According to r²SCAN+U, Ni5(PO4)4 in P-1 has an elastic constant C45 of 14.2 GPa, an elastic constant C46 of -10.3 GPa and an elastic constant C56 of 5.5 GPa.
At the r²SCAN level, Sr2RhPdZn in Imm2 shows an elastic constant C44 of 20.9 GPa, an elastic constant C55 of 38.1 GPa and an elastic constant C66 of 22.2 GPa.